DFT results

According to DFT (r2SCAN), NbMo₂ (space group Cmcm, #63) has a unit-cell volume of 196.2 Å³ and a number of atoms in the cell of 12.

At the DFT (r2SCAN) level, YInF₆ (space group P1̄, #2) shows a unit cell volume of 201.3 Å³ and a number of formula units Z of 2.

According to hybrid DFT (HSE06), orthorhombic RuB₂ has a unit cell volume (Z = 2) of 52.88 Å³ and a volume per atom of 8.814 Å³.

At the DFT (PBE) level, Nd₃MnGaS₇ (space group P6₃, #173) shows a unit cell volume of 535.2 Å³ and a number of formula units Z of 2.

At the DFT (r2SCAN) level, SrPu₂O₆ (space group P3₁12, #151) shows a cell volume V (Z = 3) of 356.1 Å³.

At the DFT-LDA level, TiNi₅ (space group F4̄3m, #216) shows a cell volume V of 263.3 Å³, a number of atoms in the cell of 24 and a volume per atom of 10.97 Å³.

According to DFT (PBE), Ni₃Pd₃Sn₂ (space group Pmm2, #25) has a cell volume of 121.3 Å³ and a number of formula units Z of 1.

According to MACE-MPA-0 (machine-learned potential), Ga₅AlAs₅Sb (space group P3m1, #156) has a unit cell volume (Z = 1) of 295.5 Å³.

At the PET-OMAD-S (machine-learned potential) level, TaSiC₂ (space group P6₃mc, #186) shows a unit cell volume (8 atoms) of 97.69 Å³.

According to DFT (PBEsol), zircon-type ScPO4 (space group I41/amd) has a unit cell volume of 250.8 Å³ and a number of atoms in the cell of 24.

At the Stillinger-Weber (force field) level, CdZnTe2 (space group P3m1) shows a volume of the conventional unit cell (4 atoms) of 124.1 Å³ and a volume per atom of 31.02 Å³.

According to PET-OMAD-S (machine-learned potential), AlGaP2 (space group P-4m2) has a unit-cell volume of 81.18 Å³ and a number of formula units Z of 1.